First-principles data

Q: What does r²SCAN give for InZn2Ba [R3m]?
A: The interband contribution to ε2 at 0.5 eV is 44, the interband contribution to ε2 at 0.75 eV is 50, the interband contribution to ε2 at 1 eV is 24, the interband contribution to ε2 at 1.25 eV is 22, the interband contribution to ε2 at 1.5 eV is 16 and the interband contribution to ε2 at 2 eV is 5.9.

Q: What does HSE give for P-site O in Al2GaP3 [Cc] (site at 0.38 0.25 0.63, multiplicity 4, Wyckoff letter a)?
A: The charge-state transition level (+1/0) referenced to the VBM is 1.68 eV, the charge-state transition level (+1/0) under the CBM is 0.61 eV, the charge-state transition level (0/−1) referenced to the VBM is 1.75 eV and the charge-state transition level (0/−1) under the CBM is 0.54 eV.

Q: What does r²SCAN give for IrSi3P3 [P1]?
A: The elastic stiffness constant C11 is 244 GPa, the elastic stiffness constant C12 is 96.6 GPa, the elastic stiffness constant C13 is 94.0 GPa, the elastic stiffness constant C22 is 248 GPa, the elastic stiffness constant C23 is 87.6 GPa and the elastic stiffness constant C33 is 262 GPa.

Q: What does PET-MAD-S 1.6 (machine-learned potential) give for Mo2SiP [Pmn21]?
A: The min. optical phonon freq. at Γ (imag. as negative) is 156.5 cm⁻¹.